Simulation summary

Calculations on Pt2S3 (#166) with r2SCAN+rVV10 yield a Fermi-level density of states of 0.21 per eV per atom.